As2FeZr (space group P4/nmm, tetragonal), neutral zirconium antisite on the iron site, 32 atoms per supercell, pure elements as reference by PET-OMat-S (machine-learned potential) -> E_form 1.2 eV
stannite-type Cu2FeGeSe4, neutral selenium monovacancy, in the selenium-rich limit by r²SCAN -> E_form 2.5 eV